Simulation summary

MACE-MPA-0 (machine-learned potential) run on tetragonal Pb2HfTiO6 in P4mm, tetragonal finished: unit-cell volume = 139.7 Å³, number of formula units Z = 1
r2SCAN+U+rVV10 run on monoclinic MgInTiCl6 in Cc, monoclinic finished: unit-cell volume = 970.9 Å³, number of formula units Z = 4
r2SCAN+D3(BJ) run on monoclinic Hf2ZrSe4Te2 in Cm, monoclinic finished: unit-cell volume = 490.8 Å³, number of formula units Z = 2
r2SCAN+rVV10 run on tetragonal LaGaSi in I41md, tetragonal finished: unit-cell volume = 266.6 Å³, number of atoms in the cell = 12
DFT (LDA) run on TaNbMoS6 in Cm finished: unit-cell volume (Z = 2) = 324.3 Å³, volume per atom = 18.02 Å³
DFT-r2SCAN run on tetragonal TiGeO4 in I-4m2, tetragonal finished: unit-cell volume = 132.4 Å³, number of formula units Z = 2
DFT (LDA) run on tetragonal V3NbMn2 in P4/mmm, tetragonal finished: unit-cell volume (6 atoms) = 74.53 Å³
r2SCAN+U run on Pb8Ti8O23 in Pm finished: unit-cell volume (Z = 1) = 520.3 Å³
DFT (LDA) run on trigonal SnIn4Se7 in P-3m1, trigonal finished: unit-cell volume = 288.2 Å³, number of atoms in the cell = 12
DFT-r2SCAN run on orthorhombic Re3B in Cmcm, orthorhombic finished: unit-cell volume (16 atoms) = 197.0 Å³, volume per atom = 12.31 Å³
PET-MAD-S 1.6 (machine-learned potential) run on PtSi in P213 finished: unit-cell volume = 119.6 Å³, number of formula units Z = 4
PET-MAD-S 1.6 (machine-learned potential) run on monoclinic Sn6S2OTe3 in C2/m, monoclinic finished: unit-cell volume = 638.6 Å³, number of formula units Z = 2, volume per atom = 26.61 Å³
PW91 run on 2H-GaAs finished: unit-cell volume (4 atoms) = 95.56 Å³
optB88-vdW run on SiS2 in Cc finished: unit-cell volume (24 atoms) = 554.1 Å³
PET-OMat-S (machine-learned potential) run on tetragonal GaAl2AsN4 in I-42m, tetragonal finished: unit-cell volume (16 atoms) = 194.1 Å³, volume per atom = 12.13 Å³
PET-MAD-S 1.6 (machine-learned potential) run on trigonal AuCuSn2 in P-3m1, trigonal finished: unit-cell volume (Z = 1) = 82.86 Å³